{"compound": "magnesium mercury selenide (MgHgSe2)", "space_group": "#156", "method": "r2SCAN+rVV10", "energy of formation [eV per atom]": -0.78}
{"compound": "vanadium tin selenide (VSn3Se8)", "space_group": "#10", "method": "r2SCAN+D3(BJ)", "energy of formation [eV per atom]": -0.49}
{"compound": "potassium sodium fluoride (K6NaF8)", "space_group": "#162", "method": "r2SCAN meta-GGA", "energy of formation [eV per atom]": -2.68}
{"compound": "BeGePAs", "space_group": "#24", "method": "PET-OMat-S (machine-learned potential)", "energy of formation [eV per atom]": -0.23}
{"compound": "GdIn3", "space_group": "Pm-3m", "method": "B3LYP", "energy of formation [eV per atom]": -0.43}
{"compound": "ilmenite TiSnO3", "method": "r2SCAN meta-GGA", "energy of formation [eV per atom]": -2.55}
{"compound": "Tl2UCl5F", "space_group": "Cm", "method": "r2SCAN+rVV10", "energy of formation [eV per atom]": -2.00}
{"compound": "Ba6Rh2AsI3", "space_group": "#12", "method": "r2SCAN+rVV10", "energy of formation [eV per atom]": -1.22}
{"compound": "intermetallic VSn", "space_group": "#198", "method": "DFT-LDA", "energy of formation [eV per atom]": 0.08}
{"compound": "Cs2Rb2AuIBr2", "space_group": "#65", "method": "rMS-RPBEl", "energy of formation [eV per atom]": -1.36}
{"compound": "zirconium gallium germanide (Zr2GaGe)", "space_group": "#11", "method": "r2SCAN meta-GGA", "energy of formation [eV per atom]": -0.86}
{"compound": "barium calcium cobalt nitride (BaCaCoN2)", "space_group": "#129", "method": "r2SCAN meta-GGA", "energy of formation [eV per atom]": -0.63}